With RPBE, we obtain for HfSiS in P4/nmm a unit cell volume (Z = 2) of 102.3 Å³.

Calculations on MnP-type nickel monosilicide in #62 with GGA-PBE yield a unit cell volume of 97.71 Å³, a number of atoms in the cell of 8 and a volume per atom of 12.21 Å³.

With r²SCAN, we obtain for the Sr-Ca-Zn compound SrCa₄Zn₂ in #11 a unit cell volume (14 atoms) of 484.8 Å³ and a volume per atom of 34.63 Å³.

Calculations on potassium calcium zirconium sulfide (K₂CaZrS₄) in #10 with vdW-DF2 yield a unit cell volume of 210.4 Å³ and a number of formula units Z of 1.

Calculations on MgGe₂Br₆ in #205 with HSE yield a unit cell volume of 1257 Å³ and a number of formula units Z of 4.

With r²SCAN, we obtain for the Nb-Mn-Co compound NbMnCo₂ in #225 a unit cell volume (16 atoms) of 212.0 Å³.

With DFT-LDA, we obtain for Tl-2212 (TBCCO-2212) a unit cell volume of 417.0 Å³, a number of formula units Z of 2 and a volume per atom of 13.90 Å³.

Calculations on the Au-Sn compound AuSn in #62 with GGA-PBEsol yield a unit cell volume of 170.8 Å³ and a number of atoms in the cell of 8.

With r2SCAN+U+rVV10, we obtain for WNCl2 in Cmcm a unit cell volume (16 atoms) of 381.4 Å³.

With r2SCAN+rVV10, we obtain for PbCdTe2 in P3m1 a unit cell volume (Z = 2) of 271.0 Å³.

With HSE, we obtain for kesterite Cu2CdGeSe4 in I-4 a unit cell volume of 375.8 Å³ and a number of formula units Z of 2.

With GGA-PBEsol, we obtain for zirconium vanadium ruthenium silicide (Zr₂VRu₃Si₃) in #38 a unit cell volume (Z = 2) of 267.0 Å³.

With optB88-vdW, we obtain for Cs₂TeF₄Cl₂ in #139 a unit cell volume (18 atoms) of 533.0 Å³.

With r²SCAN, we obtain for Mo2TcB2 in P4/mbm a unit cell volume (Z = 2) of 110.9 Å³ and a volume per atom of 11.09 Å³.

Calculations on titanium molybdenum platinum sulfide (TiMo₂PtS₈) in #156 with PBE+D3(BJ) yield a unit cell volume (12 atoms) of 212.3 Å³.

With r2SCAN+rVV10, we obtain for Sn6P2TeSe3 in C2/m a unit cell volume of 612.0 Å³ and a number of formula units Z of 2.

With r²SCAN, we obtain for La(SeO3)2 in P21/c a unit cell volume (36 atoms) of 587.9 Å³ and a volume per atom of 16.33 Å³.

With r²SCAN, we obtain for cesium molybdenum iodide (Cs₂MoI₆) in #164 a unit cell volume of 389.3 Å³ and a number of formula units Z of 1.

Calculations on Si₂CO₂ in #119 with PBE+D3(BJ) yield a unit cell volume of 107.4 Å³ and a number of atoms in the cell of 10.

With BEEF-vdW, we obtain for Y₄AsP₂Se in #10 a unit cell volume of 189.2 Å³ and a number of formula units Z of 1.

With DFT-LDA, we obtain for InAlAsSb in #156 a unit cell volume of 111.6 Å³ and a number of formula units Z of 1.

Calculations on LaCrOS2 in Pnma with GGA-PBE yield a unit cell volume (20 atoms) of 354.2 Å³.

Calculations on HfZrTi2Si2 in Cm with PET-MAD-S 1.6 (machine-learned potential) yield a unit cell volume of 208.5 Å³ and a number of atoms in the cell of 12.

Calculations on hafnium gallium silicide (Hf₂GaSi) in #38 with r²SCAN yield a unit cell volume (8 atoms) of 141.4 Å³.

With r²SCAN, we obtain for tantalum titanium nitride (TaTiN₂) in #157 a unit cell volume (12 atoms) of 131.2 Å³ and a volume per atom of 10.93 Å³.

With r2SCAN+SOC, we obtain for Si₅C in #187 a unit cell volume of 200.4 Å³ and a number of atoms in the cell of 12.

Calculations on Cd₂Hg₂MgZnTe₆ in #5 with MACE-MPA-0 (machine-learned potential) yield a unit cell volume (24 atoms) of 847.8 Å³.

Calculations on the Zr-Ni-Zn compound Zr₆NiZn in #200 with PET-OMat-S (machine-learned potential) yield a unit cell volume (Z = 1) of 162.0 Å³.

Calculations on copper scandium selenide (CuScSe₂) in #122 with PET-OMat-S (machine-learned potential) yield a unit cell volume of 394.4 Å³ and a number of atoms in the cell of 16.

Calculations on francium aluminum oxide (FrAlO₂) in #227 with GGA-PBEsol yield a unit cell volume (Z = 8) of 546.6 Å³.

With HSE, we obtain for KAs₄O₆(N₃) in #191 a unit cell volume (14 atoms) of 235.2 Å³.

Calculations on La3AgSn3 in C2/m with GGA-PBEsol yield a unit cell volume (28 atoms) of 797.4 Å³ and a volume per atom of 28.48 Å³.